First-principles data

Crystal  Space group  Theory  Result
TiMnCo2  P4/mmm  DFT-PBEsol  electron-phonon coupling strength in the minority spin channel 0.15; electron–phonon transport coupling constant λtr for minority-spin carriers 0.16
YPdZn  P6̄2m  DFT-r2SCAN  electron-phonon coupling strength 0.68; proportion of the total e-ph coupling strength λ carried by the three lowest-lying branches 28 %; critical temperature for superconductivity 2.6 K; anisotropic Tc 2.8 K; critical temperature Tc estimated with McMillan's equation 2.9 K; Allen–Dynes Tc 3.0 K